Simulation summary

| Crystal | Space group | Theory | Magnetic hardness parameter κ | Theoretical maximum energy product [kJ/m³] | Spin-only magnetisation [T] |
|---|---|---|---|---|---|
| rhombohedral Mn₃FeSi₄ | R3 | r²SCAN with spin–orbit coupling | 0.77 | 164 | 0.91 |